Computed values

In₄ZnP₄S (R3m, rhombohedral) by r2SCAN+rVV10 -> calculated energy gap 0.98 eV
ZnCu₃Ir (P2₁/m, monoclinic) by r²SCAN -> R(450 nm) 57 %, R(550 nm) 58 %, R(633 nm) 59 %, R(650 nm) 59 %
GaPt₂Mg (I4/mmm, tetragonal) by r²SCAN -> DOS at EF with SOC 0.21 per eV per atom
Zn₅Au₂Y (Immm, orthorhombic), (001) in-plane biaxial strain of +1.5% by PET-OMAD-S (machine-learned potential) -> mean atomic volume 17.5 Å^3/atom
Cu₂Ir₂Ce₃Si₄ (Immm, orthorhombic) by r²SCAN -> DOS at EF with SOC 0.75 per eV per atom
In2AlBP4 (Amm2) by SCAN (remark: doubtful: it includes the strain energy of another functional's geometry) -> formation enthalpy -0.22 eV per atom
Nb5VRu2 (I4/mmm) by r²SCAN -> R(450 nm) 61 %, R(550 nm) 68 %, R(633 nm) 67 %, R(650 nm) 68 %
monolayer GaTe on Ag(111) by r2SCAN+rVV10 with HSE06 band edges (remark: this method failed a lab check: a barrier's change between two contacts, against spectra) -> electron Schottky barrier 0.449 eV, hole Schottky barrier 1.67 eV